Calculated properties

Task: estimate the r2SCAN with HSE06 band edges result for the Fe_Au defect in gold sesquioxide (Fdd2) (Δμ from equilibrium with the host's decomposition products).
Answer: formation energy with Fermi level at valence band top (charge +1) 0.16 eV, formation energy with Fermi level at valence band top (charge 0) 1.19 eV and formation energy with Fermi level at valence band top (charge -1) 4.12 eV

Task: estimate the r2SCAN+rVV10 with HSE06 band edges result for the F_Se defect in calcium selenogallate (I422) (under the most favorable growth conditions for the defect) (remark: further charges may be stable).
Answer: formation energy with Fermi level at valence band top (charge +1) 0.54 eV, formation energy with Fermi level at valence band top (charge 0) 2.16 eV and formation energy with Fermi level at valence band top (charge -1) 3.73 eV

Task: estimate the r2SCAN with HSE06 band edges result for Mg on Sc's site in YScO3 (Pnma) (in the growth that favours it most).
Answer: formation energy with Fermi level at valence band top (charge +1) 1.49 eV, formation energy with Fermi level at valence band top (charge 0) 1.69 eV and formation energy with Fermi level at valence band top (charge -1) 2.46 eV

Task: estimate the r2SCAN+rVV10 with HSE06 band edges result for the V_S defect in Ba₃Sb₂S₇ (C2/c) (8f site at (0.05, 0.25, 0.18), most favorable growth conditions for the defect) (remark: further charges may be stable).
Answer: formation energy with Fermi level at valence band top (charge 0) 0.00 eV and formation energy with Fermi level at valence band top (charge -2) 2.82 eV

Task: estimate the r2SCAN with HSE06 band edges result for Ca on Co's site in CaCo2O4 (Pnma) (site 4c at 0.06 0.25 0.39, in the growth that favours it most) (remark: further charges may be stable).
Answer: formation energy with Fermi level at valence band top (charge 0) 3.63 eV and formation energy with Fermi level at valence band top (charge -1) 4.05 eV

Q: What does r2SCAN with HSE06 band edges give for the Al_Zn defect in PdZnSr₂O₅ (Cmc2₁) (Δμ from equilibrium with the host's decomposition products) (remark: further charges may be stable)?
A: The formation energy with Fermi level at valence band top (charge +1) is -1.05 eV.

Task: estimate the r2SCAN+rVV10 with HSE06 band edges result for the V_In defect in CuPt-ordered In₂AsP (Wyckoff site 3a, (x, y, z) = (0, 0, 0), atomic chemical potentials minimizing the defect formation energy) (remark: further charges may be stable).
Answer: formation energy with Fermi level at valence band top (charge +1) 1.76 eV, formation energy with Fermi level at valence band top (charge -1) 3.64 eV, formation energy with Fermi level at valence band top (charge -2) 4.08 eV and formation energy with Fermi level at valence band top (charge -3) 4.74 eV

Task: estimate the r2SCAN with HSE06 band edges result for O vacancy in orthorhombic SrSnO3 (Pnma) (site 4c at 0.49 0.25 0.57, in the growth that favours it most) (remark: further charges may be stable).
Answer: formation energy with Fermi level at valence band top (charge +2) -3.71 eV, formation energy with Fermi level at valence band top (charge +1) -1.20 eV and formation energy with Fermi level at valence band top (charge 0) 1.51 eV